compound & space group & theory & remark & result \\
\hline
tetragonal Cr₄ReB₃ & I4/mcm & r²SCAN & - & Young's modulus 394 GPa \\
amorphous Si41H29N25C5 at 1.886 g/cm³ & - & r2SCAN+rVV10 & a learned potential made the glass & Young's modulus 70.937 GPa; mean bond length 1.918 Å; formation energy -0.397 eV/atom; pressure -1.829 GPa \\
amorphous Si74N16H10 at 2.182 g/cm³ & - & r2SCAN+rVV10 & a learned potential made the glass & Young's modulus 105 GPa; mean bond length 2.206 Å; formation energy -0.0473 eV/atom; pressure -2.6 GPa \\
a-C-Si-N (28 at.% Si and 25 at.% N, balance C, density 2.801 g/cm³) & - & r2SCAN+rVV10 & a learned potential made the glass & Young's modulus 262.009 GPa; mean coordination 3.383; mean bond length 1.673 Å; formation energy -0.106 eV/atom; pressure 2.124 GPa \\